Calculated properties

| Compound | Space group | System | Functional | Result |
|---|---|---|---|---|
| ordered Cd0.5Hg0.5Se | P4/mmm | (1,1) superlattice | CHGNet 0.3.0 (machine-learned potential) | volume 24.5 Å3/atom |
| Y3Cu2In | P4/mmm | - | DFT-r2SCAN | average interband ε₂ between 800 and 2500 nm 23 |
| CaZrGe2O7 | C2 | - | DFT-r2SCAN | crystal density 4.37 g/cm³; energy relative to competing phases 5 meV/atom; cohesive energy E_c 5.90 eV per atom |
| Mg2Cu2Ga3 | C2/m | - | DFT-r2SCAN | stiffness matrix element C46 7.1 GPa |